Simulation summary

## MgGeO3 in P4mm
MACE-MPA-0+D3(BJ) (machine-learned potential) results
unit-cell volume (Z = 1): 56.23 Å³

## Ru4GaAl4Ge in Pmma
r²SCAN-L results
unit-cell volume: 276.0 Å³
number of atoms in the cell: 20

## Ga3BN4 in Cm
HSE06 results
unit-cell volume (Z = 2): 158.2 Å³

## Ti2CoPd in P4/mmm
EAM (force field) results
unit-cell volume: 61.57 Å³
number of atoms in the cell: 4

## ScIn2GaN4 in P3m1
MS0 results
unit-cell volume: 115.2 Å³
number of formula units Z: 1
volume per atom: 14.40 Å³

## SrCaCd2 in Fm-3m
PET-MAD-S 1.6 (machine-learned potential) results
unit-cell volume: 484.2 Å³
number of formula units Z: 4

## Ru3GaGe2 in P6_3/mmc
PET-OMAD-S (machine-learned potential) results
unit-cell volume: 196.2 Å³
number of atoms in the cell: 12

## PrCoSb in Amm2
PBE results
unit-cell volume (18 atoms): 407.2 Å³

## CdTiO2Se in P4/mmm
PBEsol results
unit-cell volume: 77.35 Å³
number of formula units Z: 1
volume per atom: 15.47 Å³

## Cu2PS4 in I-42m
PBEsol results
unit-cell volume: 260.2 Å³
number of formula units Z: 2

## Ru2AlSi2 in P-3m1
r2SCAN results
unit-cell volume: 71.40 Å³
number of formula units Z: 1

## AuAl in P2_13
SevenNet-l3i5 (machine-learned potential) results
unit-cell volume (Z = 4): 134.0 Å³

## Ti4ZrMo3C4 in R3m
BEEF-vdW results
unit-cell volume (hexagonal axes): 481.1 Å³
number of atoms in the cell: 36

## Ni3B4 in Immm
r2SCAN results
unit-cell volume: 109.5 Å³
number of formula units Z: 2

## Nb4GeC3 in P-43m
PBE results
unit-cell volume: 131.1 Å³
number of formula units Z: 1

## Pd4Te5Se3 in R3
PBEsol results
unit-cell volume (hexagonal axes, 36 atoms): 791.9 Å³

## MgAgAs-type ErNiSb
PET-OMat-S (machine-learned potential) results
unit-cell volume (Z = 4): 251.1 Å³

## WN in P6_3mc
r2SCAN results
unit-cell volume (16 atoms): 162.1 Å³

## CdPbSSe in R3m
HSE06 results
unit-cell volume (hexagonal axes): 763.9 Å³
number of formula units Z: 6
volume per atom: 31.83 Å³

## CrSb2 in Pnnm
optB86b-vdW results
unit-cell volume: 135.7 Å³
number of atoms in the cell: 6

## Pt2H in P-4m2
r²SCAN+rVV10 results
unit-cell volume (3 atoms): 34.23 Å³

## rock-salt GeS in Fm-3m
r2SCAN results
unit-cell volume (8 atoms): 156.4 Å³
volume per atom: 19.55 Å³

## PdSe2 in Pa-3
SG4 results
unit-cell volume (12 atoms): 230.5 Å³

## Cd2Ge2AsP3 in C2
r²SCAN+rVV10 results
unit-cell volume: 365.6 Å³
number of atoms in the cell: 16